compound, space group, system, method, result
trigonal BaSrCoF6, P-31c, -, r2SCAN+U, band gap pressure coefficient -12.4 meV/GPa; computed band-gap deformation potential dE_g/d ln V 0.61 eV; computed direct-gap volume deformation potential aV 0.61 eV; logarithmic volume derivative of the magnetic moment 0.00; bulk modulus 49.2 GPa
tetragonal BeGeN2, P-4m2, temperature: 300, r2SCAN, "κL,c(300 K) from DFT (r2SCAN) + phonon BTE 67.30 W m⁻¹ K⁻¹"